{"compound": "BaBiCeNaO6", "space_group": "F-43m, No. 216", "method": "r2SCAN", "unit cell volume [Å³]": 633.6, "number of formula units Z": 4}
{"compound": "SrMg6In2", "space_group": "P4/mmm", "method": "TM", "conventional cell volume [Å³]": 225.5, "number of atoms in the cell": 9, "volume per atom [Å³]": 25.06}
{"compound": "Cs2GeTe2", "space_group": "Ibam, No. 72", "method": "PET-OMAD-S+D3(BJ) (machine-learned potential)", "volume of the unit cell [Å³]": 833.9, "number of atoms in the cell": 20}
{"compound": "As2Se3", "space_group": "C2/m", "method": "r2SCAN+D3(BJ)", "unit cell volume [Å³]": 479.6, "number of atoms in the cell": 20}
{"compound": "Ca2GeN4Si", "space_group": "I-4, No. 82", "method": "PBEsol", "cell volume V [Å³]": 198.9, "number of formula units Z": 2}
{"compound": "CrVF5", "space_group": "C2/c", "method": "r2SCAN", "unit cell volume (28 atoms) [Å³]": 364.6, "volume per atom [Å³]": 13.02}
{"compound": "2H-Se2W", "method": "rev-vdW-DF2", "volume of the unit cell (Z = 2) [Å³]": 123.7, "volume per atom [Å³]": 20.61}
{"compound": "YLuTaAsO8", "space_group": "I-4m2", "method": "r2SCAN", "unit cell volume (24 atoms) [Å³]": 326.6, "volume per atom [Å³]": 13.61}
{"compound": "CoLaSb", "space_group": "P6_3/mmc, No. 194", "method": "PBE", "unit-cell volume [Å³]": 286.9, "number of formula units Z": 4}
{"compound": "MgSiS3", "space_group": "R-3", "method": "PET-OMAD-S (machine-learned potential)", "unit-cell volume (hexagonal axes, 30 atoms) [Å³]": 526.9}
{"compound": "NbO8Ti2V", "space_group": "Pmmm, No. 47", "method": "PBE", "unit cell volume (12 atoms) [Å³]": 130.8}
{"compound": "orthorhombic MgN2Si", "space_group": "Pna2_1, No. 33", "method": "PET-OMAD-S (machine-learned potential)", "unit cell volume (16 atoms) [Å³]": 170.8}